With r²SCANh, we obtain for tetragonal Sr2CuO2Br2 [I4/mmm, no. 139] (remark: in its own antiferromagnetic order) a net magnetisation per formula unit of 0.00 μ_B.
Calculations on tetragonal MnTaWO6 [P42nm, no. 102] with r²SCAN+U yield a net moment of 0.00 μB/formula unit.
With DFT-r2SCAN, we obtain for monoclinic Ca2Cd2P3 [C2/m, no. 12] a magnetic moment of 0.00 μB/formula unit.
With DFT-r2SCAN, we obtain for monoclinic NaSbO3 [P2/m, no. 10] a magnetic moment of 0.00 μB per formula unit.
With DFT-r2SCAN, we obtain for cubic Hf2ReOs [Fm-3m, no. 225] a total spin moment of 0.00 μB/formula unit.
Calculations on lacunar spinel GaMo4S8 [F-43m, no. 216] with r²SCAN+rVV10 yield a magnetic moment per formula unit of 1.00 μB.
With DFT-r2SCAN, we obtain for V2O3 [Ia-3] (remark: the magnetic order is undecided) a magnetic moment of 4.0 μB per formula unit.
Calculations on tetragonal ScMn2Al5 [I4/mmm, no. 139] with DFT-r2SCAN yield a net magnetic moment of 0.00 μB per formula unit.
Calculations on tetragonal Zn2Ti3Se2S6 [P43212, no. 96] with r²SCAN+rVV10 yield a magnetic moment of 0.00 μB/formula unit.
Calculations on orthorhombic Co3PdNi4 [Pmm2, no. 25] with DFT-r2SCAN (remark: another spin order may be lower) yield a net magnetisation per formula unit of 8.91 μ_B.
Calculations on cubic Zr3Ni3Sb4 [I-43d, no. 220] with DFT-r2SCAN yield a magnetic moment of 0.00 μB/formula unit.
Calculations on Sr2CoRuO6 [C2/m] with r²SCAN+U yield a total magnetic moment of 0.00 μB per formula unit.
With DFT-r2SCAN, we obtain for Nd2Ru2SnC [Immm] (remark: 4f moments left out) a magnetic moment of 0.00 μB/formula unit.
Calculations on orthorhombic Cu2Fe2S3 [Cmcm, no. 63] with r²SCAN+rVV10 yield a net moment of 0.00 μB/formula unit.
Calculations on rhombohedral Co2NiIn2 [R3m, no. 160] with DFT-r2SCAN (remark: another spin order may be lower) yield a magnetic moment per formula unit of 3.66 μB.
With HSEsol, we obtain for hexagonal In2TeSe [P-6m2, no. 187] a magnetic moment of 0.00 μB/formula unit.
Calculations on Mn2FeZn [P4/mmm] with WC yield a magnetic moment of 6.19 μB/formula unit.
Calculations on orthorhombic La2MgO4 [Cmce, no. 64] with DFT-r2SCAN yield a net moment of 0.00 μB/formula unit.
Calculations on trigonal RuTi2O6 [P312, no. 149] with DFT-r2SCAN (remark: another spin order may be lower) yield a magnetic moment of 2.00 μB/formula unit.
With DFT-PBE, we obtain for trigonal TaMoCN [P3m1, no. 156] a magnetic moment per formula unit of 0.00 μB.
Calculations on Mo5Ge3 [P63/mcm] with HSEsol yield a total spin moment of 1.96 μB per formula unit.
With DFT-r2SCAN, we obtain for hexagonal FeNb4Se8 [P63/mmc, no. 194] a net moment per formula unit of 3.20 μB.
Calculations on RbIn2Te4 [C2/m] with r²SCAN+rVV10 yield a magnetic moment per formula unit of 0.00 μB.
Calculations on orthorhombic Ba(SeH)I [Pnma, no. 62] with r²SCAN+rVV10 yield a total magnetic moment of 0.00 μB per formula unit.